orthorhombic La3Cu2Ge3 (space group Cmcm) by r²SCAN → electric field gradient Vzz at Cu 7.09 ×10²¹ V/m², asymmetry parameter of the electric field gradient at Cu 0.08, unsigned quadrupole coupling constant (QCC) of Cu 37.7 MHz, position of the highest-frequency peak in the copper NQR spectrum 18.9 MHz
triclinic PtPS4 (space group P-1) by r²SCAN+rVV10 → electric field gradient Vzz at P -1.74 ×10²¹ V/m², asymmetry parameter of the electric field gradient at P 0.24
tetragonal Nb4FeBi2 (space group I4/mcm) by r²SCAN → electric field gradient Vzz at Bi -5.82 ×10²¹ V/m², asymmetry parameter of the electric field gradient at Bi 0.75, unsigned quadrupole coupling constant (QCC) of Bi 59.4 MHz, position of the highest-frequency peak in the bismuth NQR spectrum 9.43 MHz
monoclinic Cs2PbZn2Se4 (space group C2/m) by r²SCAN+rVV10 → electric field gradient Vzz at Cs -5.63 ×10²¹ V/m², asymmetry parameter of the electric field gradient at Cs 0.37, unsigned quadrupole coupling constant (QCC) of Cs 0.467 MHz, position of the highest-frequency peak in the cesium NQR spectrum 0.099 MHz, electric field gradient Vzz at Pb 27.9 ×10²¹ V/m², asymmetry parameter of the electric field gradient at Pb 0.05
cubic K2MgNpO6 (space group Fm-3m) by r²SCAN → electric field gradient Vzz at K 0.00 ×10²¹ V/m², electric field gradient Vzz at Mg 0.00 ×10²¹ V/m², electric field gradient Vzz at Np 0.00 ×10²¹ V/m², electric field gradient Vzz at O 3.90 ×10²¹ V/m², asymmetry parameter of the electric field gradient at O 0.00, unsigned quadrupole coupling constant (QCC) of O 2.41 MHz
monoclinic Gd4B4O11F2 (space group C2/c) by r²SCAN → electric field gradient Vzz at F -2.55 ×10²¹ V/m², asymmetry parameter of the electric field gradient at F 0.61
monoclinic Zr2Ti4Co3C3 (space group C2/c) by r²SCAN → electric field gradient Vzz at Zr 2.96 ×10²¹ V/m², asymmetry parameter of the electric field gradient at Zr 0.05, unsigned quadrupole coupling constant (QCC) of Zr 12.6 MHz, position of the highest-frequency peak in the zirconium NQR spectrum 3.78 MHz
orthorhombic CdBeS2 (space group Pmc21) by r²SCAN → electric field gradient Vzz at Cd -5.58 ×10²¹ V/m², asymmetry parameter of the electric field gradient at Cd 0.43, electric field gradient Vzz at Be -0.109 ×10²¹ V/m², asymmetry parameter of the electric field gradient at Be 0.74, unsigned quadrupole coupling constant (QCC) of Be 0.139 MHz, position of the highest-frequency peak in the beryllium NQR spectrum 0.075 MHz
tetragonal Ba2IClF2 (space group P4mm) by r²SCAN+rVV10 → electric field gradient Vzz at I 1.32 ×10²¹ V/m², asymmetry parameter of the electric field gradient at I 0.00, unsigned quadrupole coupling constant (QCC) of I 21.9 MHz, position of the highest-frequency peak in the iodine NQR spectrum 6.58 MHz, electric field gradient Vzz at Cl -2.66 ×10²¹ V/m², asymmetry parameter of the electric field gradient at Cl 0.00
tetragonal La4In2C (space group I41/amd) by r²SCAN → electric field gradient Vzz at In -11.4 ×10²¹ V/m², asymmetry parameter of the electric field gradient at In 0.52, unsigned quadrupole coupling constant (QCC) of In 213 MHz, position of the highest-frequency peak in the indium NQR spectrum 34.7 MHz, electric field gradient Vzz at C -0.04 ×10²¹ V/m²
orthorhombic FeRhAu (space group Cmcm) by r²SCAN → electric field gradient Vzz at Fe 0.52 ×10²¹ V/m²
cubic Sc3GeC (space group Pm-3m) by r²SCAN → electric field gradient Vzz at Sc -12.6 ×10²¹ V/m², asymmetry parameter of the electric field gradient at Sc 0.00, unsigned quadrupole coupling constant (QCC) of Sc 66.8 MHz, position of the highest-frequency peak in the scandium NQR spectrum 14.3 MHz, electric field gradient Vzz at Ge 0.00 ×10²¹ V/m², electric field gradient Vzz at C 0.00 ×10²¹ V/m²
trigonal Cs3LiMg2Br8 (space group P-3m1) by r²SCAN+rVV10 → electric field gradient Vzz at Li -0.011 ×10²¹ V/m², asymmetry parameter of the electric field gradient at Li 0.00, unsigned quadrupole coupling constant (QCC) of Li 0.011 MHz, position of the highest-frequency peak in the lithium NQR spectrum 0.005 MHz, electric field gradient Vzz at Mg -1.07 ×10²¹ V/m², asymmetry parameter of the electric field gradient at Mg 0.00
rhombohedral CsTl2In3F12 (space group R-3m) by r²SCAN → electric field gradient Vzz at Cs 5.04 ×10²¹ V/m², asymmetry parameter of the electric field gradient at Cs 0.00, unsigned quadrupole coupling constant (QCC) of Cs 0.418 MHz, position of the highest-frequency peak in the cesium NQR spectrum 0.090 MHz, electric field gradient Vzz at Tl -14.7 ×10²¹ V/m², asymmetry parameter of the electric field gradient at Tl 0.00
monoclinic LaBiCl6 (space group C2/m) by r²SCAN+rVV10 → electric field gradient Vzz at La -7.68 ×10²¹ V/m², asymmetry parameter of the electric field gradient at La 0.69, unsigned quadrupole coupling constant (QCC) of La 38.2 MHz, position of the highest-frequency peak in the lanthanum NQR spectrum 7.78 MHz, electric field gradient Vzz at Bi 9.68 ×10²¹ V/m², asymmetry parameter of the electric field gradient at Bi 0.71
Ac2PaSnN5 (space group Cmc21) by r²SCAN → electric field gradient Vzz at Pa -54.8 ×10²¹ V/m², asymmetry parameter of the electric field gradient at Pa 0.52, electric field gradient Vzz at Sn 8.45 ×10²¹ V/m², asymmetry parameter of the electric field gradient at Sn 0.16